According to r²SCAN+rVV10, tetragonal Pt$_{3}$Zn$_{2}$Te (#139) has a conventional cell volume of 405.4 Å³ and a number of atoms in the cell of 24.
According to r²SCAN+rVV10, monoclinic Ba$_{4}$Pd (#10) has a cell volume of 262.6 Å³ and a number of formula units Z of 1.
According to r2SCAN, AgSbSeS (R3m) has a cell volume (hexagonal axes) of 270.4 Å³ and a number of atoms in the cell of 12.
At the PBEsol level, trigonal W$_{5}$TiN$_{6}$ (#156) shows a cell volume (Z = 1) of 139.0 Å³.